## ordered Mg₀.₅Zn₀.₅Ru (space group P4mm)
DFT-r2SCAN results
CIELAB lightness L*: 84
a*: 2
CIELAB yellow-blue coordinate b*: 2
chroma C*: 3

## VNi₂Al₃ (space group P4/mmm)
DFT-r2SCAN results
CIELAB lightness L*: 79
a*: -1
CIELAB yellow-blue coordinate b*: 4
chroma C*: 4

## Ni₃CoTe₈ (space group C2/m)
r2SCAN+rVV10 results
CIELAB lightness L*: 82
a*: 0.00
CIELAB yellow-blue coordinate b*: 6
chroma C*: 6

## Ba2Au3ZnIn4 (space group P-4m2)
DFT-r2SCAN results
CIELAB lightness L*: 85
a*: -2
CIELAB yellow-blue coordinate b*: 14
chroma C*: 14